DFT results

Sc4Pd3Au2 (C2/m, #12); DFT-r2SCAN; product of resistivity and electron mean free path along the least favourable axis 17.9 ×10⁻¹⁶ Ω m²
Ni2Cu6Au (R-3m, #166); DFT-r2SCAN; product of resistivity and electron mean free path along the least favourable axis 12.3 ×10⁻¹⁶ Ω m²
Ba4AgIn (P4/mmm, #123); DFT-r2SCAN; product of resistivity and electron mean free path along the least favourable axis 133 ×10⁻¹⁶ Ω m²; current spin polarization 9 %
Nb5ZnB2 (I4/mcm, #140); DFT-r2SCAN; product of resistivity and electron mean free path along the least favourable axis 17.8 ×10⁻¹⁶ Ω m²
Ba8PtAgAu2 (P2/m, #10); DFT-r2SCAN; product of resistivity and electron mean free path along the least favourable axis 55.4 ×10⁻¹⁶ Ω m²
Ta14Al (P4_2/mnm, #136); DFT-r2SCAN; product of resistivity and electron mean free path along the least favourable axis 29.9 ×10⁻¹⁶ Ω m²
Pd2MnAl (P4/mmm); DFT-r2SCAN; product of resistivity and electron mean free path along the least favourable axis 19.0 ×10⁻¹⁶ Ω m²
LaNiIr (Imma, #74); DFT-r2SCAN; product of resistivity and electron mean free path along the least favourable axis 19.1 ×10⁻¹⁶ Ω m²
Zr6AlC4 (Cmcm, #63); DFT-r2SCAN; product of resistivity and electron mean free path along the least favourable axis 43.9 ×10⁻¹⁶ Ω m²
La2YScO (P4/mmm, #123); r2SCAN+rVV10; product of resistivity and electron mean free path along the least favourable axis 16.4 ×10⁻¹⁶ Ω m²
YPdPtSi2 (P4/nmm); DFT-r2SCAN; product of resistivity and electron mean free path along the least favourable axis 21.2 ×10⁻¹⁶ Ω m²
Ag12Te6Se (R-3); DFT-r2SCAN; product of resistivity and electron mean free path along the least favourable axis 56.2 ×10⁻¹⁶ Ω m²
NiAl8 (I4/mmm, #139); DFT-r2SCAN; product of resistivity and electron mean free path along the least favourable axis 8.44 ×10⁻¹⁶ Ω m²
Ba6Ca7 (R-3m, #166); DFT-r2SCAN; product of resistivity and electron mean free path along the least favourable axis 147 ×10⁻¹⁶ Ω m²; current spin polarization -8 %
Zr3NiRh2Zn3 (P-62m, #189); DFT-r2SCAN; product of resistivity and electron mean free path along the least favourable axis 20.6 ×10⁻¹⁶ Ω m²
Ca3Ir8B6 (Fmmm, #69); DFT-r2SCAN; product of resistivity and electron mean free path along the least favourable axis 32.7 ×10⁻¹⁶ Ω m²